Simulation summary

MgCd3Te4 (space group P3m1) by evGW0@r2SCAN -> computed band gap 2.12 eV
Tl2Ba3PuO9 (space group P-3m1) by hybrid DFT (HSE06) -> computed band gap 1.56 eV
Ba3LaRuIrO9 (space group P63mc) by hybrid DFT (HSE06) -> computed band gap 1.36 eV
Rb₃TiBr₆ (space group No. 14) by r2SCAN+U+rVV10 -> computed band gap 1.80 eV
FePt₃Ni₂ (space group No. 65) by AM05 -> computed band gap 0.00 eV
Zn3SnF8 (space group Cm) by hybrid DFT (HSE06) -> computed band gap 5.01 eV
BaCaTi₂O₆ (space group No. 38) by hybrid DFT (HSE06) -> computed band gap 3.73 eV
SrYGa (space group No. 129) by hybrid DFT (HSE06) -> computed band gap 0.00 eV
cubic potassium niobium oxide by vdW-DF3-opt2 -> computed band gap 1.55 eV
RbNa₂TaO₄ (space group No. 121) by hybrid DFT (HSE06) -> computed band gap 5.57 eV
Cs₂PdSb₂ (space group No. 63) by hybrid DFT (HSE06) -> computed band gap 1.25 eV
NaCuMgSnS4 (space group Pc) by hybrid DFT (HSE06) -> computed band gap 2.08 eV
Hf₄GaO₈ (space group No. 216), -1% biaxial strain in the (001) plane by DFT (r2SCAN) -> computed band gap 0.00 eV
WMo₂Al (space group No. 131) by hybrid DFT (HSE06) -> computed band gap 0.00 eV
LaCePr2N4 (space group P2/m) by hybrid DFT (HSE06) (remark: 4f levels left out) -> computed band gap 0.00 eV
Au₂ZnSn₂ (space group No. 11) by DFT (r2SCAN) -> computed band gap 0.00 eV